MgHg3Te4 (space group Pmn21), (110) surface, ending in MgTe over HgTe by r2SCAN+rVV10 → tensile surface stress averaged over directions 0.2 N/m
Pt3Al2 (space group P63/mmc) by PBEsol → density of states within about 0.4 eV of the Fermi level 0.213 states/eV per atom